Calculated properties

Task: estimate the vdW-DF3-opt1 result for In2PdClBr3 (Amm2).
Answer: unit-cell volume (Z = 2) 435.4 Å³

Task: estimate the r2SCAN+rVV10 result for At1 H1 Sr1 (P4/nmm).
Answer: unit-cell volume (6 atoms) 166.8 Å³

Task: estimate the rev-vdW-DF2 result for gallium sulfide (GaS) (C2/m).
Answer: unit-cell volume (24 atoms) 524.1 Å³ and volume per atom 21.84 Å³

Q: What does PBE give for C2 Ge2 Hf1 Si3 (Cmm2)?
A: The unit-cell volume is 263.5 Å³ and the number of formula units Z is 2.

Task: estimate the PBEsol result for B5 N3 P2 (Imm2).
Answer: unit-cell volume 158.6 Å³ and number of formula units Z 2

Task: estimate the r2SCAN result for yttrium molybdenum nitride (YMo2N5) (P4/mmm).
Answer: unit-cell volume 111.2 Å³ and number of atoms in the cell 8

Task: estimate the PET-OMat-S+D3(BJ) (machine-learned potential) result for Ga1 In3 S2 Se2 (P3m1).
Answer: unit-cell volume 213.2 Å³ and number of formula units Z 1

Task: estimate the r2SCAN result for C1 Sb2 Sc2 Y2 (I4/mmm).
Answer: unit-cell volume 316.4 Å³, number of atoms in the cell 14 and volume per atom 22.60 Å³

Task: estimate the optB86b-vdW result for Sc2AsSe (Pmmn).
Answer: unit-cell volume (8 atoms) 162.1 Å³

Task: estimate the PBE result for Ge1 O8 Ti3 (Cmmm).
Answer: unit-cell volume (Z = 2) 251.1 Å³

Q: What does MACE-MPA-0 (machine-learned potential) give for NiWO4 (P-1) (remark: not the ground state)?
A: The unit-cell volume is 135.4 Å³ and the number of formula units Z is 2.

Task: estimate the MACE-MPA-0 (machine-learned potential) result for Cd1 Hg1 S1 Te1 (P4/mmm).
Answer: unit-cell volume 102.3 Å³, number of formula units Z 1 and volume per atom 25.57 Å³